formula	symmetry	theory	result
hexagonal Y₄AlN₃	P6₃/mmc, #194	r2SCAN	interband ε2 (3 eV) 5.7; interband ε2 (5 eV) 5.2
monoclinic Nd₃Pt₇Sb₄	C2/m, #12	r2SCAN	interband ε2 (3 eV) 17; interband ε2 (5 eV) 9.3
MgHf5Rh6	Immm	r2SCAN	interband ε2 (3 eV) 11; interband ε2 (5 eV) 13
tetragonal RuRh₈	I4/mmm, #139	r2SCAN	interband ε2 (0.5 eV) 239; interband ε2 (0.75 eV) 104; interband ε2 (1 eV) 70; interband ε2 (1.25 eV) 58; interband ε2 (1.5 eV) 52; interband ε2 (2 eV) 33
hexagonal barium titanium trisulfide	P6₃/mmc, #194	r2SCAN	interband ε2 (3 eV) 4.3; interband ε2 (5 eV) 4.7
ScNi12B6	R-3m	r2SCAN	interband ε2 (0.5 eV) 88; interband ε2 (0.75 eV) 59; interband ε2 (1 eV) 38; interband ε2 (1.25 eV) 30; interband ε2 (1.5 eV) 23; interband ε2 (2 eV) 16
monoclinic BaAu₃Si₂	C2/m, #12	r2SCAN	interband ε2 (0.5 eV) 17; interband ε2 (0.75 eV) 17; interband ε2 (1 eV) 15; interband ε2 (1.25 eV) 21; interband ε2 (1.5 eV) 26; interband ε2 (2 eV) 19
MgPd7As2	I4/mmm	r2SCAN	interband ε2 (3 eV) 12; interband ε2 (5 eV) 5.2